Simulation summary

- monoclinic La2WO4(TeO3)2 (No. 15): r2SCAN meta-GGA EFG Vzz (La) 7.44 ×10²¹ V/m², EFG asymmetry parameter η at the La site 0.15, magnitude of CQ(La) 37.1 MHz, highest ν_NQR(La) 7.93 MHz, EFG Vzz (W) -43.8 ×10²¹ V/m², EFG asymmetry parameter η at the W site 0.13
- orthorhombic Cs3TlTe4 (No. 71): r²SCAN+rVV10 EFG Vzz (Tl) 33.0 ×10²¹ V/m², EFG asymmetry parameter η at the Tl site 0.06, EFG Vzz (Te) 78.5 ×10²¹ V/m², EFG asymmetry parameter η at the Te site 0.11
- rhombohedral Tl3Sc3HfS8 (No. 166): r2SCAN meta-GGA EFG Vzz (Hf) 1.32 ×10²¹ V/m², EFG asymmetry parameter η at the Hf site 0.00, magnitude of CQ(Hf) 107 MHz, highest ν_NQR(Hf) 23.0 MHz
- K2RaSnPo4 (I-42m): r²SCAN+rVV10 EFG Vzz (K) -1.41 ×10²¹ V/m², EFG asymmetry parameter η at the K site 0.47, magnitude of CQ(K) 2.05 MHz, highest ν_NQR(K) 1.06 MHz, EFG Vzz (Ra) -15.6 ×10²¹ V/m², EFG asymmetry parameter η at the Ra site 0.00